First-principles data

We ran r²SCAN+rVV10 on Ba4PtSBr2 [P2/m] and found that its formation energy is -1.80 eV per atom. We ran DFT (r2SCAN) on neodymium palladium antimonide (Nd3Pd6Sb5) [Pmmn] and found that its formation energy is -0.95 eV per atom. We ran r²SCAN+rVV10 on scandium tin telluride (Sc2SnTe4) [C2/m] (T = 300 K) and found that its lattice thermal conductivity (a) is 1.1 W/(m K), its lattice thermal conductivity (b) is 1.8 W/(m K) and its lattice thermal conductivity (c) is 1.3 W/(m K). We ran r²SCAN+rVV10 on C18H22N4O6 [P-1] and found that its elastic constant (C45) is -1.7 GPa, its elastic constant (C46) is 3.7 GPa and its elastic constant (C56) is -0.6 GPa. We ran PET-OMat-S (machine-learned potential) on YB2C [Pbam] and found that its lowest optical phonon at the zone centre (negative if imaginary) is 150.6 cm⁻¹. We ran hybrid DFT (HSE06) on Mg_{Cu} in kesterite-type Cu2ZnSnSe4 (Wyck. 2c, x/a = 0, y/b = 0.5, z/c = 0.25) and found that its transition level above valence band (+1/0) is 0.99 eV and its transition level below conduction band (+1/0) is 0.00 eV. We ran DFT (r2SCAN) on nickel telluride (NiTe2) [Pa-3] and found that its shear modulus (Hill average) is 37.07 GPa, its Young's modulus (Hill average) is 96.60 GPa, its elastic constant C11 is 132.7 GPa, its elastic constant C12 is 56.05 GPa, its elastic constant C44 is 36.25 GPa and its Poisson's ratio (Hill average) is 0.303. When the NiSb(0001) [P6_3/mmc]/La2O3(0001) [P-3m1] interface is calculated with r²SCAN+rVV10, the shortest distance across is 1.88 Å and the interface dipole is 1.75 eV. When barium chromium oxide (BaCrO4) [Pnma] is calculated with DFT (r2SCAN), the bulk over shear modulus is 4.15, the longitudinal sound speed is 3.99 km/s, the transverse sound speed is 1.70 km/s, the mean sound speed is 1.92 km/s, the Debye temperature is 230 K and the minimum lattice thermal conductivity is 0.66 W/(m K). We ran DFT (r2SCAN) on Ca2CoRhN2 [Pmmm] and found that its shear modulus is 54.9 GPa, its Young's modulus is 141 GPa, its Poisson ratio is 0.29, its density is 4.81 g/cm³, its hydrostatic bulk modulus is 99.0 GPa and its universal anisotropy index is 1.9. We ran DFT (r2SCAN) on iron aluminum silicide (Fe2AlSi) [P4/mmm] and found that its field gradient Vzz (Si) is -0.85 ×10²¹ V/m² and its field gradient's asymmetry (Si) is 0.00. We ran DFT (r2SCAN) on Eu2ThH8 [Immm] and found that its field gradient Vzz (Eu) is 4.48 ×10²¹ V/m², its field gradient's asymmetry (Eu) is 0.19, its quadrupole coupling size (Eu) is 97.7 MHz, its highest NQR line (Eu) is 29.1 MHz, its field gradient Vzz (Th) is -6.90 ×10²¹ V/m² and its field gradient's asymmetry (Th) is 0.27.